Calculated properties

rhombohedral CuPbF$_6$ (space group R$\bar{3}$, no. 148)
functional: LDA
remark: another spin order may be lower
magnetic moment: 1.00 μB per formula unit